crystal & symmetry & functional & remark & result \\
\hline
NbCrAl & Amm2 & r2SCAN & - & Nb 4d projected DOS at the Fermi level (states/eV per Nb atom) 0.57; Cr 3d projected DOS at the Fermi level (states/eV per Cr atom) 0.58; Al 3p projected DOS at the Fermi level (states/eV per Al atom) 0.12 \\
ordered Cd$_{0.4}$Zn$_{0.6}$S & Imm2 & PBEsol & without LO-TO splitting & top zone-centre optical mode 326 cm⁻¹ \\
Cr$_{2}$Co & Fd$\bar{3}$m & LAK & doubtful: a missing or small moment may come from starting with too little spin, or none & DOS within ~0.2 eV of E$_{F}$ 0.856 states/eV per atom \\
BaZrN$_{2}$ & I$\bar{4}$2d & SevenNet-0+D3(BJ) (machine-learned potential) & - & ΔH$_{f}$ -1.29 eV per atom \\